Simulation summary

r²SCAN+rVV10 predicts that NdCl₃·6H₂O (P2/c, No. 13) has a heat of formation of -1.4 eV atom⁻¹. Measurements on it find a formation enthalpy of -2874.2 kJ/mol for NdCl3(H2O)6, or -1.354 eV/atom (298.15 K, solution calorimetry).
r²SCAN predicts that Nb2WB2 (P4/mbm) has a heat of formation of -0.7 eV atom⁻¹.
GGA-PBEsol predicts that Heusler MnFe₂Ge has a heat of formation of -0.2 eV atom⁻¹.
HSE06 gives ZnAlON (Pca2₁, No. 29) a heat of formation of -1.6 eV atom⁻¹.
LDA predicts that TiTaWAl (F-43m) has a heat of formation of -0.2 eV atom⁻¹.
r²SCAN+rVV10 predicts that LaCoCu₂ (R3m, No. 160) has a heat of formation of 0.0 eV atom⁻¹.
r²SCAN+U gives RbNpCl₆ (P3̄1c, No. 163) a heat of formation of -1.9 eV atom⁻¹.
r²SCAN+rVV10 gives Nb3SeBr4Cl3 (P3m1) a heat of formation of -1.4 eV atom⁻¹.
r²SCAN predicts that CuAg₂Ga₈ (Immm, No. 71) has a heat of formation of 0.1 eV atom⁻¹.
r²SCAN predicts that Pt₈Cu₂Ga (C2/m, No. 12) has a heat of formation of -0.2 eV atom⁻¹.
PBEsol+D3(BJ) predicts that Rb₂PI₅ (I4mm, No. 107) has a heat of formation of -1.1 eV atom⁻¹.
RPA gives vysotskite (PdS) (using the r²SCAN-relaxed structure) a heat of formation of -0.4 eV atom⁻¹. Experimentally, it has a formation enthalpy of -18 kcal/mol (298 K).
RPBE gives cubic SiB₆ a heat of formation of 0.5 eV atom⁻¹. In the lab, SiB6 (phase not stated) shows a formation enthalpy of -122 kJ/mol.
r²SCAN+rVV10 predicts that Rb2ScPuSe4 (P2/m) has a heat of formation of -1.8 eV atom⁻¹.
LAK predicts that Cu₂AuSn (P4/mmm, No. 123) (remark: doubtful: it includes the strain energy of another functional's geometry) has a heat of formation of 0.1 eV atom⁻¹.
r²SCAN+rVV10 gives Ba₂ZnBiAs (P2₁/m, No. 11) a heat of formation of -1.0 eV atom⁻¹.
MACE-MPA-0 (machine-learned potential) predicts that MgCu₂O₃ (Pmmn, No. 59) has a heat of formation of -1.4 eV atom⁻¹.
PET-OMAD-S (machine-learned potential) gives Ba4MgTe5 (R-3m) a heat of formation of -1.5 eV atom⁻¹.
r²SCAN gives Zr2Be2Zn (Cmmm) a heat of formation of -0.3 eV atom⁻¹.
r²SCAN predicts that Al₂TiN₂ (P6̄m2, No. 187) has a heat of formation of -1.2 eV atom⁻¹.
GGA-PBEsol predicts that InGa₂AlSb₄ (Amm2, No. 38) has a heat of formation of -0.1 eV atom⁻¹.
GGA-PBEsol gives Ni₄B₃ (Pnma, No. 62) a heat of formation of -0.3 eV atom⁻¹. Measurements on Ni4B3 (Pnma) find a formation enthalpy of -179.1 kJ/mol (orthorhombic, 298 K).
r²SCAN+rVV10 predicts that Ba₂TiSe₂S₂ (I4/mmm, No. 139) has a heat of formation of -2.1 eV atom⁻¹.
r²SCAN gives KCuScS3 (P21/m) a heat of formation of -1.4 eV atom⁻¹.